Computed values

With HSE06, we obtain for Te-site F in MgCu2SiTeSe3 (#8) an ε(+1/−1) − Ev of 1.24 eV and an Ec − ε(+1/−1) of 0.54 eV. Calculations on the Cl self-interstitial in matlockite-type bismuthyl chloride with HSE06 yield an ε(+1/−1) − Ev of 1.90 eV and an Ec − ε(+1/−1) of 1.68 eV. Calculations on Mg on La's site in La4Zr3O12 (P1) (site 1a at 0.56 0.09 0.26) with HSE06 yield an ε(+2/+1) − Ev of 0.96 eV, an Ec − ε(+2/+1) of 4.51 eV, an ε(+1/−1) − Ev of 1.08 eV and an Ec − ε(+1/−1) of 4.39 eV. With r²SCAN+rVV10 with HSE06 band edges, we obtain for Mo-site Nb in ZrMo2O8 (zirconium(IV) molybdate) (#12) an ε(+3/+2) − Ev of 0.49 eV and an Ec − ε(+3/+2) of 3.80 eV. With r²SCAN with HSE06 band edges, we obtain for Al on Si's site in orthorhombic Ca2Si (Pnma) an ε(0/−1) − Ev of 0.27 eV and an Ec − ε(0/−1) of 0.44 eV. With HSE06, we obtain for S vacancy in Ag2Al2Te3S (C2) an ε(+2/0) − Ev of 0.36 eV, an Ec − ε(+2/0) of 1.80 eV, an ε(0/−1) − Ev of 1.61 eV, an Ec − ε(0/−1) of 0.54 eV, an ε(−1/−2) − Ev of 2.00 eV and an Ec − ε(−1/−2) of 0.16 eV. Calculations on a vacancy on the Cu sublattice in stannite-type InZn2CuSe4 with r²SCAN with HSE06 band edges yield an ε(0/−1) − Ev of 0.06 eV and an Ec − ε(0/−1) of 1.37 eV. With HSE06, we obtain for N-site Si in Hf2ON2 (#1) (site 1a at 0.74 0.49 0.95) an ε(+3/+1) − Ev of 1.63 eV and an Ec − ε(+3/+1) of 1.52 eV.